Calculated properties

Within HSE06, the (100) surface of CoC2O4·2H2O [C2/c] (ending in H over O, from the bulk band edges) is found to have a surface ionization energy of 6.13 eV.

Within HSE06, a (10-11)-oriented surface of BaCaMgF6 [P-31c, #163] (F termination above F and Mg, from the bulk band edges) is found to have a surface ionization energy of 9.78 eV.

A (11-2)-oriented surface of YSc3(BO3)4 [P-1, #2] (4 O termination above YSc3B4O4, from the bulk band edges) was studied in r²SCAN, where its surface ionization energy equals 7.32 eV.

Within r²SCAN, a (001)-oriented surface of Ba3Tc2O7 [I4/mmm, #139] is found to have a surface ionization energy of 2.02 eV.